Calculated properties

PET-OMat-S (machine-learned potential) predicts that OsTeSe in P2/m has a unit cell volume (Z = 2) of 129.0 Å³ and a volume per atom of 21.50 Å³.
r2SCAN+SOC gives LaAl in Cmcm a volume of the conventional unit cell (16 atoms) of 425.0 Å³.
PET-OMAD-S (machine-learned potential) predicts that ZrNbCN in P4mm, #99 has a cell volume V (16 atoms) of 183.6 Å³.
PBE gives Na3Ca2Ir3O12 in P-62m, #189 a volume of the unit cell of 253.6 Å³, a number of atoms in the cell of 20 and a volume per atom of 12.68 Å³.
r2SCAN+rVV10 predicts that (NO)(B2F7) in P21, #4 has a unit cell volume (22 atoms) of 270.2 Å³.
r²SCAN predicts that Eu2Ir2GeC in Immm, #71 has a unit-cell volume (Z = 2) of 248.4 Å³ and a volume per atom of 20.70 Å³.
PET-MAD-S 1.6 (machine-learned potential) gives Li3Al2 in R-3m, #166 a cell volume V (hexagonal axes) of 245.3 Å³ and a number of atoms in the cell of 15.
r2SCAN+rVV10 predicts that CaYTe2 in R-3m, #166 has a volume of the conventional unit cell (hexagonal axes) of 360.8 Å³ and a number of formula units Z of 3.
PBEsol gives CdInBiTe in R3m, #160 a unit cell volume (hexagonal axes, 12 atoms) of 433.8 Å³.
r²SCAN predicts that MoCuSi2 in C2/m, #12 has a volume of the unit cell (Z = 40) of 2062 Å³.
PBE gives SnSiC2 in P-4m2 a unit-cell volume (4 atoms) of 52.72 Å³ and a volume per atom of 13.18 Å³.
vdW-DF2 predicts that LaYPd2Ga2 in P-3m1, #164 has a unit cell volume (6 atoms) of 140.5 Å³ and a volume per atom of 23.42 Å³.